Simulation summary

Within r2SCAN+U, vanadium dioxide (No. 61) is found to have a VB effective density of states at 300 K of 6.1e+19 cm^-3, a separation of the two highest valence bands in the VBM spin channel of 0.03 eV and an absolute energy difference between the majority- and minority-spin VBMs of 1.74 eV.
Na$_2$RhH$_2$F$_8$ (No. 12) was studied in r2SCAN, where its VB effective density of states at 300 K equals 6.8e+20 cm^-3, its separation of the two highest valence bands in the VBM spin channel equals 0.00 eV and its absolute energy difference between the majority- and minority-spin VBMs equals 0.29 eV.